Task: estimate the r²SCAN result for VAgGa (P2$_{1}$/m, No. 11).
Answer: plasma frequency 2.99 eV, square root of the mean-square Fermi velocity 4.11 ×10⁵ m/s, ρ$_{0λ}$ product 24.3 ×10⁻¹⁶ Ω m², smallest principal plasma frequency 1.30 eV, maximum Drude plasma frequency 4.33 eV and product of resistivity and electron mean free path along the most favourable axis 12.3 ×10⁻¹⁶ Ω m²